Computed values

r2SCAN and r2SCAN+rVV10 gives Tl2PdCl4 (space group P4/mmm) a high-frequency dielectric constant ε∞ of 3.81, a vibrational part of the static dielectric constant of 6.23, a refractive index (RI) of 1.95, a birefringence Δn of 0.083, a reflectance R (hν < Eg) of 0.104 and an electronic polarizability of 23.9 Å³ per formula unit. MACE-MPA-0 (machine-learned potential) gives Ni5Al7 (space group Amm2) (remark: without LO-TO splitting) an ω_max(Γ) of 352 cm⁻¹. r2SCAN predicts that RhCoLa6 (space group No. 148) has a modulus of elasticity in shear of 12.1 GPa, an E of 32.4 GPa, a Poisson's ratio of 0.34, a mass density of 6.09 g/cm³, a bulk modulus B of 33.9 GPa and a universal anisotropic index of 0.75. r2SCAN+rVV10 with HSE06 band edges predicts that the Nb3Ge (100) [Pm-3n]/CaO (100) [Fm-3m] interface (remark: this method failed a lab check: a barrier's change between two metals on one substrate) has a φBn of 1.77 eV and a φBp of 3.55 eV. r2SCAN with HSE06 band edges gives F on O's site in Rh2O3 (space group Pbcn) (site 4c at 0 0.55 0.25) an E(1+/0) - E_VBM of 2.48 eV and an E_CBM - E(1+/0) of 0.06 eV. HSE06 predicts that Vac_O-Mg_Sc in C-type Sc2O3 has a binding energy (energy cost of separating the pair) for Mg_Sc^{1-} + Vac_O^{2+} ⇌ (Mg_Sc-Vac_O)^{1+} of 0.98 eV, a binding energy (energy cost of separating the pair) for Mg_Sc^{1-} + Vac_O^{1+} ⇌ (Mg_Sc-Vac_O)^{0} of 0.50 eV and a binding energy (energy cost of separating the pair) for Mg_Sc^{1-} + Vac_O^{0} ⇌ (Mg_Sc-Vac_O)^{1-} of 0.06 eV. PBEsol predicts that RhCaAs (space group No. 198) (pressurized to 4 GPa) has an electronic density of states near the Fermi level (within about 0.4 eV) of 0.339 states/eV per atom. r2SCAN gives Ga3V2Zr3 (space group No. 193) a zirconium 4d density of states at the Fermi energy per eV per zirconium atom of 0.58, a vanadium 3d density of states at the Fermi energy per eV per vanadium atom of 0.64, a gallium 4s density of states at the Fermi energy per eV per gallium atom of 0.008 and a gallium 4p density of states at the Fermi energy per eV per gallium atom of 0.28. r2SCAN+rVV10 gives Pt3Fr5N3 (space group No. 189) a CIELAB lightness of 65, a CIE a* of 0.00, a b* (CIELAB color) of 2 and a CIE 1976 a,b chroma of 2. r2SCAN gives Sr3Rb3IO8 (space group No. 166) a formation enthalpy of -1.9 eV/atom. r2SCAN predicts that CdSeO4·H2O (space group P21/c) (at 300 K) has a frequency at which the normalised accumulated lattice thermal conductivity reaches 50% of 36 cm⁻¹ and a frequency at which the normalised accumulated lattice thermal conductivity reaches 90% of 88 cm⁻¹. r2SCAN+D3(BJ)-ATM gives CdSiS3 (space group No. 148) a frequency of the lowest Γ-point optical mode (negative values denote imaginary frequencies) of 57.76 cm⁻¹, a direction-averaged optical dielectric constant of 7.664 and a zero-frequency electronic refractive index (directional average) of 2.768. r2SCAN+rVV10 predicts that the Nb (110) [Im-3m]/BiTaO4 (010) [Pnna] interface has a minimum atom–atom distance between film and substrate of 2.01 Å and an interface dipole barrier of 2.30 eV. r2SCAN predicts that Ga4CuRh3Sr2 (space group No. 115) has a strontium electric field gradient (Vzz) of 1.64 ×10²¹ V/m², a Sr-site field-gradient asymmetry parameter of 0.92, a size of the Sr NMR quadrupolar coupling CQ of 12.1 MHz, a highest Sr NQR frequency of 1.87 MHz, a copper electric field gradient (Vzz) of 4.83 ×10²¹ V/m² and a Cu-site field-gradient asymmetry parameter of 0.00. r2SCAN+rVV10 predicts that N3S4O2F (space group No. 14) has a formation enthalpy of -0.3 eV/atom. r2SCAN gives CuIrSrSi2 (space group No. 119) a strontium 4d density of states at the Fermi energy per eV per strontium atom of 0.38, an iridium 5d density of states at the Fermi energy per eV per iridium atom of 0.51, a copper 3d density of states at the Fermi energy per eV per copper atom of 0.14 and a silicon 3p density of states at the Fermi energy per eV per silicon atom of 0.35. r2SCAN shifted to the HSE06 gap predicts that Na2S (space group Pnma) has a zero-frequency electronic refractive index of 1.90, a high-frequency dielectric constant ε∞ of 3.62, a n at 589 nm of 1.99, a birefringence Δn at long wavelengths of 0.009, a birefringence Δn at 589 nm of 0.009 and an Abbe no. of 15. r2SCANh predicts that Cd7Mg8SrO16 (space group No. 2) has a formation enthalpy of -2.1 eV/atom. r2SCAN gives D019 MoCo3 (space group P63/mmc) (at 300 K) (remark: metallic, and in good metals electrons carry most of the heat; the lattice part leaves out scattering by electrons, so may be too high) a κ_lat (a axis) of 23 W/m·K, a lattice thermal conductivity along the b axis of 23 W/m·K and a lattice thermal conductivity along [001] of 34 W/m·K. r2SCAN + SOC predicts that SnNaKF6 (space group No. 149) has a band gap Eg including spin-orbit coupling (r2SCAN) of 6.52 eV. PBEsol predicts that a (001)-oriented surface of Pt2Ta (space group No. 62) (thickness t = 12.8 Å) has a surface energy of 2.4 J/m^2. HSE06 predicts that CdYCsCl6 (space group No. 149) (constrained to the CsYCdBr6 lattice) has a calculated VBM–CBM gap of 5.2 eV. r2SCAN predicts that Cs2CuNbS4 (space group Fddd) has a band gap Eg neglecting spin-orbit coupling (r2SCAN) of 1.93 eV. HSE06 gives Si2Te5 (space group No. 12) a calculated VBM–CBM gap of 0.0 eV.